Formula & Space group & Functional & Remark & Result \\
\hline
Na3LiNb4O12 & No. 146 & DFT (PBE) & - & unit cell volume (hexagonal axes) 769.2 Å³; number of formula units Z 3 \\
HgZn4Te5 & I-4m2 & r²SCAN+SOC & - & unit cell volume 596.3 Å³; number of formula units Z 2 \\
IrNiGeSi & No. 26 & SevenNet-0 (machine-learned potential) & doubtful: it relaxed to a cell whose proportions differ from the given one's by over 8% & unit cell volume (8 atoms) 110.7 Å³; volume per atom 13.84 Å³ \\
ZrCo3B2 & No. 191 & r²SCAN+rVV10 & - & cell volume V (6 atoms) 60.49 Å³; volume per atom 10.08 Å³ \\
TaTiMo2P4 & No. 25 & DFT (PBEsol) & - & cell volume V 116.7 Å³; number of formula units Z 1 \\
TiCrRhZn & No. 216 & DFT (r2SCAN) & - & unit cell volume 225.1 Å³; number of atoms in the cell 16 \\
Zn3AsICl2 & Pm & r²SCAN+rVV10 & - & unit cell volume 186.1 Å³; number of formula units Z 1; volume per atom 26.58 Å³ \\
CoSbS & P21/c & MACE-MPA-0 (machine-learned potential) & - & unit-cell volume 202.1 Å³; number of atoms in the cell 12 \\
SnGe11Si2 & No. 160 & DFT (r2SCAN) & - & cell volume V (hexagonal axes) 973.5 Å³; number of formula units Z 3; volume per atom 23.18 Å³ \\
V2WO6 & P42/mnm & r²SCAN+U & - & cell volume V 191.9 Å³; number of formula units Z 2 \\
BaGa2Ge2O8 & No. 14 & BLYP & - & cell volume 877.8 Å³; number of formula units Z 4 \\
FeVO4 & Cmcm & DFT (r2SCAN) & not the ground state & unit cell volume (24 atoms) 284.4 Å³ \\
hcp Hf & - & DFT (PBE) & - & volume of the unit cell 44.89 Å³; number of atoms in the cell 2 \\
KGaSnSe4 & No. 23 & BEEF-vdW & - & unit cell volume (14 atoms) 477.8 Å³ \\
Zr3Ni7As4 & C2/m & DFT (r2SCAN) & - & unit cell volume (Z = 2) 389.2 Å³ \\
Nb3Ru2NiC3 & No. 51 & DFT (PBE) & - & unit cell volume 210.4 Å³; number of formula units Z 2 \\
BeMn(BO3)2 & R-3 & r²SCAN+U & - & unit cell volume (hexagonal axes) 229.8 Å³; number of formula units Z 3 \\
CsPt3In4 & No. 123 & DFT (r2SCAN) & - & unit cell volume (8 atoms) 211.9 Å³ \\
Tl2NdBiS4 & No. 10 & r²SCAN+rVV10 & - & conventional cell volume 217.8 Å³; number of formula units Z 1 \\
TiIrO4 & P21/c & DFT (PBE) & - & unit cell volume 130.1 Å³; number of atoms in the cell 12 \\
CoMn & No. 123 & DFT (r2SCAN) & doubtful: the cell isn't fully relaxed & conventional cell volume (Z = 1) 24.48 Å³ \\
K3Sb2Cl9 & No. 150 & PET-OMAD-S (machine-learned potential) & - & unit cell volume (14 atoms) 450.2 Å³ \\
NaY3Sc4Si3Te & P4/nmm & DFT (r2SCAN) & - & cell volume V 578.4 Å³; number of atoms in the cell 24 \\
zinc-blende CdS & F-43m & revPBE+D3(BJ) & - & unit cell volume 199.8 Å³; number of formula units Z 4 \\